Computed values

* SnCuPt₄ (space group #12): DFT-r2SCAN shear modulus 41.2 GPa, Young's modulus 116 GPa, Poisson ratio 0.41, density 17.1 g/cm³, hydrostatic bulk modulus 210 GPa, universal anisotropy index 9.1
* Ru₅CoMn₂ (space group #25): DFT-r2SCAN shear modulus 123 GPa, Young's modulus 311 GPa
* ZrTeSe₄ (space group #10): r²SCAN+rVV10 shear modulus 20.4 GPa, Young's modulus 50.4 GPa, Poisson ratio 0.23, density 5.49 g/cm³, hydrostatic bulk modulus 25.9 GPa, universal anisotropy index 3.4
* VMo5B4 (space group P4/m): DFT-r2SCAN shear modulus 198 GPa, Young's modulus 491 GPa, Poisson ratio 0.24, density 8.61 g/cm³, hydrostatic bulk modulus 311 GPa, universal anisotropy index 0.04
* orthorhombic niobium oxyphosphate (space group #62): DFT-r2SCAN shear modulus 48 GPa, Young's modulus 114 GPa
* Au₅Ca₂Si₂ (space group #123): DFT-r2SCAN shear modulus 10.9 GPa, Young's modulus 31.5 GPa, Poisson ratio 0.44, density 10.7 g/cm³, hydrostatic bulk modulus 90.5 GPa, universal anisotropy index 3.7
* Pd₁₂NbY₃ (space group #123): DFT-r2SCAN shear modulus 71.2 GPa, Young's modulus 185 GPa, Poisson ratio 0.30, density 10.2 g/cm³, hydrostatic bulk modulus 152 GPa, universal anisotropy index 0.17
* HfTe (space group #62): DFT-r2SCAN shear modulus 53.8 GPa, Young's modulus 136 GPa, Poisson ratio 0.27, density 10.6 g/cm³, hydrostatic bulk modulus 97.2 GPa, universal anisotropy index 0.79
* Ca2RhPdP2 (space group Pmc21): DFT-r2SCAN shear modulus 44.9 GPa, Young's modulus 116 GPa, Poisson ratio 0.29, density 4.98 g/cm³, hydrostatic bulk modulus 87.4 GPa, universal anisotropy index 0.57
* Na11BiSn4O16 (space group P2): r²SCAN+rVV10 shear modulus 57 GPa, Young's modulus 141 GPa
* C8H6BrIN2O3 (space group P-1): r²SCAN+rVV10 shear modulus 7.0 GPa, Young's modulus 18.2 GPa, Poisson ratio 0.30, density 2.49 g/cm³, hydrostatic bulk modulus 13.0 GPa, universal anisotropy index 5.9
* Ga₆PdRu₅ (space group #71): DFT-r2SCAN shear modulus 102 GPa, Young's modulus 264 GPa
* Ru₂Fe₈TiSi₉ (space group #166): DFT-PBEsol shear modulus 128 GPa, Young's modulus 331 GPa
* Sc3PtO (space group Cmcm): DFT-r2SCAN shear modulus 56.6 GPa, Young's modulus 148 GPa, Poisson ratio 0.31, density 6.97 g/cm³, hydrostatic bulk modulus 128 GPa, universal anisotropy index 0.42
* Co₄Ca₃Ge₄ (space group #217): DFT-r2SCAN shear modulus 48 GPa, Young's modulus 119 GPa
* Co₂Mn (space group #139): DFT-r2SCAN shear modulus 109 GPa, Young's modulus 272 GPa, Poisson ratio 0.25, density 8.13 g/cm³, hydrostatic bulk modulus 179 GPa, universal anisotropy index 0.74